compound, space group, case, theory, result, observed
C3H5NO2SZn, P212121, "neutral N vacancy, N-rich", r2SCAN+rVV10, E_f (unrelaxed) 7.54 eV; change in total magnetic moment 1 Bohr magnetons, -
bismuth fluoride, P6_3/mmc, at 10 GPa, r2SCANh, absorption edge at α = 10 μm⁻¹ 6.966 eV; reflectance R at λ = 589 nm 9.201 %; RI at 589 nm 1.871; extinction coefficient at 589 nm 0.000; RI at 193 nm 2.428; extinction coefficient at 193 nm 0.000, BiF3 (phase not stated) at ambient pressure: refractive index = 1.74 (at 589 nm)
Al3Hf2Mn, P6_3/mmc, -, r²SCAN, volume per atom 16.9 Å³/atom, -
Au2P3, C2/m, -, r²SCAN, elastic modulus c44 51.9 GPa; elastic modulus c55 39.4 GPa; elastic modulus c66 16.8 GPa; elastic modulus c15 -37.1 GPa; elastic modulus c25 0.7 GPa; elastic modulus c35 -8.4 GPa, -
Co3RuY2, R-3m, -, r²SCAN, mass per unit volume 7.76 g/cc, -
Sn2HfGeN4, Cm, "+3% uniaxial strain along [010], other dimensions held", r²SCAN, "lowest zone-center optical phonon frequency (negative if imaginary) 81.81 cm^-1; mean electronic dielectric constant ε∞ 8.415; n_avg (long-wavelength limit, mean over directions) 2.901", -
In2Mg2Rh, Ibam, -, r²SCAN, mean Bader atomic volume of magnesium 8.3 Å^3; mean Bader atomic volume of rhodium 26.4 Å^3; mean Bader atomic volume of indium 32.3 Å^3, -
GaLaPt2, Pnma, -, r²SCAN, partial DOS of La 5d states at EF per eV and La atom 0.38; partial DOS of La 4f states at EF per eV and La atom 0.062; partial DOS of Pt 5d states at EF per eV and Pt atom 0.17; partial DOS of Ga 4s states at EF per eV and Ga atom 0.055; partial DOS of Ga 4p states at EF per eV and Ga atom 0.46, -